DFT results

| Compound | Symmetry | Method | Unit cell volume [Å³] | Number of formula units Z |
|---|---|---|---|---|
| SrRh6GeAs3 | P-6m2, hexagonal | r2SCAN | 173.6 | 1 |
| CoPd | P4/mmm | r2SCAN | 26.24 | 1 |